DFT results

compound & symmetry & method & result \\
\hline
Sb₂SiS₅ & P2/c, #13 & r2SCAN+rVV10 & unit cell volume (16 atoms) 430.2 Å³; volume per atom 26.89 Å³ \\
NdPt₂Ge₂ & I4/mmm, #139 & DFT (r2SCAN) & unit cell volume (Z = 2) 191.0 Å³; volume per atom 19.10 Å³ \\